Simulation summary

Calculations on Cu₂Se₃ (Pmma, #51) with DFT-r2SCAN yield a unit cell volume (Z = 2) of 199.4 Å³. With DFT-PBEsol, we obtain for Sn₂Ge₄Se₂Te₃S (Cm, #8) a unit cell volume (Z = 2) of 606.7 Å³. Calculations on CrAl7 (Fm-3m) with DFT-r2SCAN yield a cell volume of 497.6 Å³, a number of formula units Z of 4 and a volume per atom of 15.55 Å³. Calculations on cubic perovskite cesium lead fluoride with PET-MAD-S 1.6+D3(BJ) (machine-learned potential) yield a unit cell volume of 111.5 Å³, a number of atoms in the cell of 5 and a volume per atom of 22.29 Å³. Calculations on MgZnPt₆ (Fm3̄m, #225) with MS2 yield a unit cell volume of 467.0 Å³ and a number of formula units Z of 4. With DFT (LDA), we obtain for IrGe (F-43m) a unit cell volume of 159.3 Å³ and a number of formula units Z of 4. Calculations on BaCa₂(AsO₄)₂ (R3̄, #148) with DFT-r2SCAN yield a unit cell volume (hexagonal axes, Z = 3) of 527.3 Å³ and a volume per atom of 13.52 Å³. Calculations on RuNiAl2 (P4/mmm) with PET-OMat-S (machine-learned potential) yield a cell volume of 51.46 Å³, a number of formula units Z of 1 and a volume per atom of 12.86 Å³. With PET-OMat-S (machine-learned potential), we obtain for Ag₄Al₃ (I4/mmm, #139) a cell volume V of 237.6 Å³ and a number of formula units Z of 2. Calculations on calcium stannate (CaSnO₃) (R3̄, #148) with DFT-r2SCAN yield a volume of the conventional unit cell (hexagonal axes) of 401.2 Å³, a number of atoms in the cell of 30 and a volume per atom of 13.37 Å³. Calculations on AuV₃O₆ (C2/m, #12) with r²SCAN+U yield a cell volume (Z = 16) of 1733 Å³. With PET-MAD-S 1.6 (machine-learned potential), we obtain for Cs5HF4 (I4/m) a volume of the unit cell (Z = 2) of 557.2 Å³. Calculations on Li₉Co₇O₁₆ (P1̄, #2) with r²SCAN+U yield a cell volume (Z = 1) of 254.7 Å³. Calculations on Li₂SnCl₆ (P3̄1m, #162) with r²SCAN+rVV10 yield a unit cell volume (Z = 1) of 201.3 Å³ and a volume per atom of 22.37 Å³. Calculations on Zn7S2Se2Te3 (R3m) with PET-OMat-S+D3(BJ) (machine-learned potential) yield a unit cell volume (hexagonal axes) of 1009 Å³, a number of formula units Z of 3 and a volume per atom of 24.03 Å³. With DFT-PBEsol, we obtain for scandium monotelluride (ScTe) (P4/nmm, #129) a volume of the unit cell of 96.64 Å³, a number of atoms in the cell of 4 and a volume per atom of 24.16 Å³. With DFT-PBEsol, we obtain for SrSbBiO₆ (P312, #149) a volume of the unit cell of 137.6 Å³ and a number of atoms in the cell of 9. With DFT-r2SCAN, we obtain for Ba2Pd3ZnSn4 (P-4m2) a cell volume V (Z = 1) of 246.5 Å³ and a volume per atom of 24.65 Å³. With SevenNet-0 (machine-learned potential), we obtain for HfTaRu₂O₈ (C2/m, #12) a volume of the conventional unit cell (24 atoms) of 280.5 Å³. With SevenNet-l3i5 (machine-learned potential), we obtain for Sc₈AlIn₃Se₄ (R3̄m, #166) a conventional cell volume (hexagonal axes) of 1052 Å³, a number of formula units Z of 3 and a volume per atom of 21.91 Å³. With DFT-r2SCAN, we obtain for NbPtAu (I4mm, #107) a conventional cell volume (30 atoms) of 499.5 Å³ and a volume per atom of 16.65 Å³. Calculations on Pb2Sn2S3Se (R-3m) with DFT (LDA) yield a unit-cell volume (hexagonal axes, 24 atoms) of 586.1 Å³. With DFT (LDA), we obtain for Na₂V₃S₆Te (P6̄2m, #189) a cell volume of 212.6 Å³ and a number of atoms in the cell of 12. With DFT-r2SCAN, we obtain for VFe₂Ni₉ (P4/mmm, #123) a volume of the conventional unit cell (12 atoms) of 130.3 Å³ and a volume per atom of 10.86 Å³.